We ran PBE+U on NaCaNiF₆ [P3̄1c] (remark: another spin order may be lower) and found that its net magnetic moment is 3.00 μB per formula unit.
When Hf2MoTiO8 [Pm] is calculated with HSE06 (remark: not the ground state), the net magnetic moment is 2.00 μB per formula unit.
When Li6O2(O2) [P31] is calculated with r2SCAN, the net magnetic moment is 0.00 μB per formula unit.
When Rb₄BiSbCl₁₂ [R3̄] is calculated with r²SCAN+rVV10, the net magnetic moment is 0.00 μB per formula unit.
We ran PBEsol on FeCoPdNi [Pmmm] (remark: another spin order may be lower) and found that its net magnetic moment is 5.55 μB per formula unit.
When ZrV₂S₄ [C2/m] is calculated with r²SCAN+D4, the net magnetic moment is 0.00 μB per formula unit.
We ran r²SCAN+D4 on TiI₂F₂ [I4/mmm] and found that its net magnetic moment is 0.00 μB per formula unit.
We ran r²SCAN+rVV10 on Sc₄Sb₂S₉ [C2/m] and found that its net magnetic moment is 0.00 μB per formula unit.
When CuSn₂As₂ [R3̄m] is calculated with r2SCAN, the net magnetic moment is 0.00 μB per formula unit.
When HfZrFe₄ [P3̄m1] is calculated with PBEsol (remark: another spin order may be lower), the net magnetic moment is 5.54 μB per formula unit.
When FeIrAs [P6̄2m] is calculated with PBEsol+SOC (remark: another spin order may be lower), the net magnetic moment is 2.23 μB per formula unit.
When HfCd [Cmcm] is calculated with PBEsol, the net magnetic moment is 0.00 μB per formula unit.
We ran r2SCAN on Hf6Ti6CuC4N6 [Pm] and found that its net magnetic moment is 0.00 μB per formula unit.
We ran r2SCAN on Sr2Ca2MnFeNb2O11F [Cc] and found that its net magnetic moment is 0.00 μB per formula unit.
We ran optB86b-vdW on alpha-PbO [P4/nmm] and found that its net magnetic moment is 0.00 μB per formula unit.
We ran r2SCAN on Ir₂In₂Sn [P6₃/mmc] and found that its net magnetic moment is 0.00 μB per formula unit.
When Hf₅Ta₂SnC₆Sb [R3m] is calculated with r2SCAN, the net magnetic moment is 0.00 μB per formula unit.
We ran r²SCAN+rVV10 on MnHfN₂ [I4₁/amd] and found that its net magnetic moment is 4.4 μB per formula unit.
When KNiRhCl₆ [P3̄1m] is calculated with LDA (remark: another spin order may be lower), the net magnetic moment is 2.00 μB per formula unit.
We ran r²SCAN+rVV10 on Na₃PuHf₂Te₆ [C2/m] and found that its net magnetic moment is 0.00 μB per formula unit.
When COS [R3m] is calculated with r²SCAN+rVV10, the net magnetic moment is 0.00 μB per formula unit.
When MgAsS₃ [C2/m] is calculated with r²SCAN+rVV10, the net magnetic moment is 0.00 μB per formula unit.
When Ba₂Hg(BO₃)₂ [Pbca] is calculated with r²SCAN0, the net magnetic moment is 0.00 μB per formula unit.
When La₂Ti₃O₉ [P4/mmm] is calculated with r2SCAN, the net magnetic moment is 0.00 μB per formula unit.
We ran r²SCAN+U+rVV10 on MnGe2Br6 [C2/m] and found that its net magnetic moment is 0.00 μB per formula unit.
We ran r2SCAN on GeAs₂O₇ [Pa3̄] and found that its net magnetic moment is 0.00 μB per formula unit.
We ran r2SCAN on V₅Sb₄ [I4/m] and found that its net magnetic moment is 5.75 μB per formula unit.
When La₂FeAlO₆ [R3̄] is calculated with PBE (remark: doubtful; other calculations of this phase find no net moment), the net magnetic moment is 2.48 μB per formula unit.
We ran r²SCAN+U on Tl2CrF5 [P4/mmm] and found that its net magnetic moment is 0.00 μB per formula unit.
When spinel CuCo₂O₄ is calculated with PBE+U (remark: doubtful: the cells may be in different spin or electronic states, so their differences needn't come from the stated change), the net magnetic moment is 5.56 μB per formula unit.
We ran r2SCAN on Sc2MgO [R-3m] and found that its net magnetic moment is 0.00 μB per formula unit.
We ran r2SCAN on Sr₂NiNbO₆ [I4/mcm] and found that its net magnetic moment is 0.00 μB per formula unit.